Computed values

| crystal | space group | system | functional | result |
|---|---|---|---|---|
| W3Cr5 | P4/mmm | - | HSE06 | lowest optical-branch frequency at the BZ center (negative for an imaginary mode) 72.06 cm^-1 |
| Ti2Cr | Cmcm | +2.4% [010] uniaxial strain, lateral dimensions fixed | r2SCAN | lowest optical-branch frequency at the BZ center (negative for an imaginary mode) 111.2 cm^-1 |
| ordered Mg0.5Hg0.5Se | I-42d | -2% [001] uniaxial strain | PBEsol | lowest optical-branch frequency at the BZ center (negative for an imaginary mode) 27.95 cm^-1 |
| YScCTe | P-3m1 | - | PET-MAD-S 1.6 (machine-learned potential) | lowest optical-branch frequency at the BZ center (negative for an imaginary mode) 80.61 cm^-1 |
| NiCu3In2 | P-3m1 | - | HSE06 | lowest optical-branch frequency at the BZ center (negative for an imaginary mode) 72.30 cm^-1 |
| Ag2BiAsO6 | C2 | +2.4% uniaxial strain along [100], other dimensions held | PET-OMat-S (machine-learned potential) | lowest optical-branch frequency at the BZ center (negative for an imaginary mode) 45.04 cm^-1 |
| CaGaH5 | P21 | - | PBEsol | lowest optical-branch frequency at the BZ center (negative for an imaginary mode) 26.93 cm^-1 |
| Au3Zn | P4/mmm | - | HSE06 | lowest optical-branch frequency at the BZ center (negative for an imaginary mode) 63.16 cm^-1 |
| C26H17F2NO4 | P-1 | pressure: 2 GPa | r²SCAN+D3(BJ) | lowest optical-branch frequency at the BZ center (negative for an imaginary mode) 38.32 cm^-1 |
| Mg4BeSe2Te3 | Imm2 | - | HSEsol | lowest optical-branch frequency at the BZ center (negative for an imaginary mode) 37.08 cm^-1 |
| Ga7As4Sb3 | R3m | - | r2SCAN | lowest optical-branch frequency at the BZ center (negative for an imaginary mode) 31.11 cm^-1 |
| FeTaCSe2 | P3m1 | - | rVV10 | lowest optical-branch frequency at the BZ center (negative for an imaginary mode) 97.60 cm^-1 |
| CsC2O2 | C2/m | -2.4% [010] uniaxial strain | r2SCAN | lowest optical-branch frequency at the BZ center (negative for an imaginary mode) 57.22 cm^-1; orientationally averaged electronic relative permittivity ε_r,∞ 2.650; isotropically averaged refractive index n(λ → ∞) 1.628 |
| HfPt2 | I4/mmm | - | HSE06 | lowest optical-branch frequency at the BZ center (negative for an imaginary mode) 89.49 cm^-1 |
| Sn4Si3C | P3m1 | ε_biax = +2.25% in the (0001) plane | PBEsol | lowest optical-branch frequency at the BZ center (negative for an imaginary mode) 42.55 cm^-1 |
| HgTlAs3O6 | R3 | - | r2SCAN | lowest optical-branch frequency at the BZ center (negative for an imaginary mode) 43.20 cm^-1 |